{"compound": "Lu₃MgO", "space_group": "Pm3̄m", "method": "DFT (PBEsol)", "N(E) within ~0.2 eV of EF [states/eV per atom]": 0.454, "shear modulus (VRH average) [GPa]": 56.65, "isotropic Young's modulus in the Voigt–Reuss–Hill (VRH) scheme [GPa]": 138.1, "elastic stiffness c11 [GPa]": 149.4, "elastic stiffness c12 [GPa]": 48.05, "elastic stiffness c44 [GPa]": 61.04}